| compound | symmetry | functional | result |
|---|---|---|---|
| TiHf<sub>3</sub>O<sub>8</sub> | Cmmm, no. 65 | r2SCAN | unit cell volume 247.2 Å³; number of formula units Z 2; volume per atom 10.30 Å³ |
| Pb<sub>2</sub>Pt | Pa-3, no. 205 | r2SCAN | unit cell volume (12 atoms) 311.3 Å³ |
| La2YAlO6 | P4/mmm | PBE | unit cell volume (10 atoms) 136.5 Å³ |
| HfY<sub>2</sub>O<sub>5</sub> | Pnma, no. 62 | r2SCAN | unit cell volume (Z = 4) 453.8 Å³; volume per atom 14.18 Å³ |
| SnCo | Pm-3m, no. 221 | PET-OMat-S (machine-learned potential) | unit cell volume (Z = 1) 31.40 Å³ |
| BaPdSb | P63/mmc | r²SCAN+SOC | unit cell volume 181.2 Å³; number of atoms in the cell 6 |
| cubic Laves phase Pt<sub>2</sub>Ca | - | PBEsol | unit cell volume 439.5 Å³; number of formula units Z 8 |
| GaInTi<sub>6</sub>Se | F-43m, no. 216 | MACE-MPA-0+D3(BJ) (machine-learned potential) | unit cell volume 633.4 Å³; number of formula units Z 4; volume per atom 17.59 Å³ |